Calculations on R-3m Bi2Se3(0001) on F-43m InAs(111)A with r2SCAN+rVV10 yield a work of separation of 0.47 J/m² and a shortest distance across of 2.89 Å.
Calculations on Mo (110) on top of NaF (001) with r2SCAN+rVV10 (remark: this method failed a lab check: a work of adhesion's change between two substrates) yield a work of separation of 0.42 J/m², a work of adhesion (at most twice the metal's surface energy) of 0.42 J/m² and a contact angle of 151 degrees.
With r2SCAN+rVV10, we obtain for the Ge₂As₂Te₅ (0001) [P3̄m1]/BaS₃ (100) [P4̄2₁m] interface a work of separation of 0.381 J/m², a shortest distance across of 3.21 Å and an interface dipole of 0.0513 eV.
With r2SCAN+rVV10, we obtain for the ZrSiS (001) [P4/nmm]/GeAsSe (001) [Pnna] interface, lattice match 2 (remark: this method failed a lab check: work of separation) a work of separation of 0.276 J/m².
Calculations on the NaBr (100) [Fm3̄m]/PbS (100) [Fm3̄m] interface with r2SCAN+rVV10 yield a work of separation of 0.499 J/m², a shortest distance across of 2.95 Å and an interface dipole of -0.220 eV.
Calculations on Pt(001) on Nb2O5(111) (B-type pentoxide structure) with r2SCAN+rVV10 (remark: this method failed a lab check: a work of adhesion's change between two substrates) yield a work of separation of 1.07 J/m², a work of adhesion (at most twice the metal's surface energy) of 1.07 J/m² and a contact angle of 125 degrees.
Calculations on the Na (100) [Im3̄m]/Zr₅Si₃ (101̄0) [P6₃/mcm] interface, lattice match 2 with r2SCAN+rVV10 yield a work of separation of 1.22 J/m², a shortest distance across of 2.94 Å and a contact potential of -1.04 eV.
Calculations on the Zr₅Si₃ (101̄0) [P6₃/mcm]/WC (101̄1) [P6̄m2] interface, lattice match 2 with r2SCAN+rVV10 yield a work of separation of 4.44 J/m², a shortest distance across of 2.29 Å and a contact potential of -0.656 eV.
With r2SCAN+rVV10, we obtain for the Th₃N₄ (0001) [R3̄m]/CdSiAs₂ (110) [I4̄2d] interface a work of separation of 1.07 J/m², a shortest distance across of 1.72 Å and an interface dipole of -1.01 eV.
Calculations on C2/c Nb2O5(111) on P63mc CdS(11-20) with r2SCAN+rVV10 yield a work of separation of 0.52 J/m², a shortest distance across of 2.24 Å and an interface dipole of 0.31 eV.
With r2SCAN+rVV10, we obtain for the V₂AlC (0001) [P6₃/mmc]/BP (110) [F4̄3m] interface (remark: this method failed a lab check: work of separation) a work of separation of 3.89 J/m².
With r2SCAN+rVV10, we obtain for the ScGe (111) [Cmcm]/Te₂SO₇ (010) [Pmn2₁] interface (remark: this method failed a lab check: work of separation) a work of separation of 0.634 J/m².
Calculations on P4/nmm Ba2OTe(001) on P63/mmc MoTe2(0001) with r2SCAN+rVV10 yield a work of separation of 0.33 J/m², a shortest distance across of 3.73 Å and an interface dipole of -0.43 eV.
Calculations on the NiSi₂ (110) [Fm3̄m]/W (110) [Im3̄m] interface, lattice match 3 with r2SCAN+rVV10 yield a work of separation of 4.17 J/m², a shortest distance across of 2.48 Å and a contact potential of -0.385 eV.
With r2SCAN+rVV10, we obtain for Fm-3m Na2Se(111) on R-3c Ga2O3(0001) a work of separation of 1.77 J/m², a shortest distance across of 2.31 Å and an interface dipole of -2.61 eV.
With r2SCAN+rVV10, we obtain for the LiRhO₂ (101̄4) [R3̄m]/InGaAs₂ (001) [P4̄m2] [zincblende (100)] interface a work of separation of 1.37 J/m², a shortest distance across of 1.92 Å and an interface dipole of -0.761 eV.
With r2SCAN+rVV10, we obtain for the LaNi₂ (100) [Fd3̄m]/Ni₂Ge (100) [Pnma] interface a work of separation of 2.99 J/m², a shortest distance across of 2.28 Å and a contact potential of -1.38 eV.
Calculations on the MoS₂ (0001) [P6₃/mmc]/CaHBr (001) [P4/nmm] interface with r2SCAN+rVV10 yield a work of separation of 0.241 J/m², a shortest distance across of 3.62 Å and an interface dipole of 0.0748 eV.
Calculations on TiN (001) on top of MgAl₂O₄ (001) with r2SCAN+rVV10 (remark: this method failed a lab check: a work of adhesion's change between two substrates) yield a work of separation of 2.38 J/m² and a work of adhesion (at most twice the metal's surface energy) of 2.38 J/m².
With r2SCAN+rVV10, we obtain for the ZnGeAs₂ (100) [I4̄2d]/BaSnO₃ (100) [Pm3̄m] interface, lattice match 2 a work of separation of 1.43 J/m², a shortest distance across of 1.77 Å and an interface dipole of -0.249 eV.
Calculations on the NdNbO₄ (110) [C2/c]/BaTe (100) [Fm3̄m] interface with r2SCAN+rVV10 yield a work of separation of 0.907 J/m², a shortest distance across of 2.64 Å and an interface dipole of -0.888 eV.
With r2SCAN+rVV10, we obtain for the Al₂O₃ (011̄2) [R3̄c]/SrCN₂ (112̄0) [R3̄m] interface a work of separation of 1.21 J/m², a shortest distance across of 1.93 Å and an interface dipole of 1.91 eV.
Calculations on P63/mmc Ru(10-10) on Fmmm Cs2P3(111) with r2SCAN+rVV10 (remark: this method failed a lab check: work of separation) yield a work of separation of 1.66 J/m².
Calculations on the PrOI (001) [P4/nmm]/Si₃N₄ (101̄0) [P6₃/m] interface with r2SCAN+rVV10 yield a work of separation of 0.357 J/m², a shortest distance across of 2.87 Å and an interface dipole of -1.33 eV.